formula; symmetry; case; method; result
Hf₈O₁₅; P1; -; an independent-particle absorption spectrum (r2SCAN, shifted to G0W0's gap); "computed height of the onset of absorption above the band gap 0.08 eV; birefringence at 230 nm 0.146; refractive index at 230 nm 2.30"
W₂C(101) grown on CuNbO₃(110); -; -; r2SCAN+rVV10; "shortest distance across 1.93 Å; interface dipole -0.88 eV"
IBrCl₂; P-1; -; LDA; "shear modulus (Hill average) 5.70 GPa; Young's modulus (Hill average) 15.16 GPa; Poisson's ratio (Hill average) 0.331"
SrSnC; P4/nmm; on the lattice of SrSnN; r²SCAN; "density of states within about 0.2 eV of the Fermi level 0.326 states/eV per atom; Drude plasma energy (mean over directions) 2.537 eV; Drude plasma energy (in the basal plane) 2.619 eV; Drude plasma energy (along c) 2.363 eV; resistivity times mean free path, ρλ (mean over directions) 31.80 10⁻¹⁶ Ω m²; resistivity times mean free path, ρλ (in the basal plane) 31.53 10⁻¹⁶ Ω m²"
Au₄CaSr; Immm; -; r²SCAN; "plasma frequency 5.06 eV; rms Fermi velocity 9.10 ×10⁵ m/s; resistivity times mean free path 18.2 ×10⁻¹⁶ Ω m²; lowest plasma frequency 4.19 eV; highest plasma frequency 5.67 eV; resistivity times mean free path along best axis 14.7 ×10⁻¹⁶ Ω m²"
C₁₂H₁₀Cu₃N₃₆O₂; P-1; -; r2SCAN+rVV10; "elastic constant (C44) 32.5 GPa; elastic constant (C55) 17.8 GPa; elastic constant (C66) 10.1 GPa; elastic constant (C14) -0.3 GPa; elastic constant (C15) 2.3 GPa; elastic constant (C16) -2.5 GPa"
Sn₂Mg₄Sr; P4₂/mnm; -; r²SCAN; "absorption of a small sphere in water (400 to 700 nm) 13 μm²/μm³; absorption of a small sphere in water (700 to 1350 nm) 4.1 μm²/μm³"
Cd₂Rb₂Si₂O₇; P-31m; -; r²SCAN; "electron density of states mass 0.40 m_e; effective density of conduction states at 300 K 6.4e+18 per cm³; distance to the next conduction band 3.78 eV; hole mass 2.2 m_e; hole density of states mass 3.7 m_e; effective density of valence states at 300 K 1.8e+20 per cm³"
Ge/Si₀.₁₅₆₂₅Ge₀.₇₈₁₂₅Sn₀.₀₆₂₅ heterostructure grown on Ge(001); -; -; HSE06+SOC; "electron barrier from the first layer into the second 0.035 eV; hole barrier from the first layer into the second 0.025 eV; computed first layer's gap 0.716 eV; computed second layer's gap 0.776 eV"
ZrSiN₂O; Cc; -; PBEsol; volume 15.3 Å³ per atom
FeOF (iron oxyfluoride); Pmmn; -; r2SCAN+U+rVV10; mean electron mass 4.90 electron masses
cubic Laves phase Ir₂Sc; -; magnesium atom occupying a scandium lattice site, 1 in 8; r²SCAN; substitution energy 1.63 eV
BiAm₃; P6₃/mmc; -; r2SCAN+rVV10; "permittivity at 633 nm (ε1) 1.8; permittivity at 633 nm (ε2) 17"
chekhovichite (Bi₂Te₄O₁₁); -; missing oxygen atom, site 4e at 0.06 0.65 0.34, in the growth that favours it most; r2SCAN with HSE06 band edges; formation energy with Fermi level in mid gap 1.03 eV
AlInP₂(100) [zincblende (110)]/SiC₂N₄(110); -; -; r2SCAN+rVV10 with HSE06 band edges; "valence offset (film less substrate) 2.08 eV; conduction offset (film less substrate) -1.29 eV"
GaSe(0001) (P6₃/mmc) grown on NaTlO₂(10-11); -; -; r2SCAN+rVV10; "work of separation 0.29 J/m²; shortest distance across 2.82 Å; interface dipole 0.35 eV"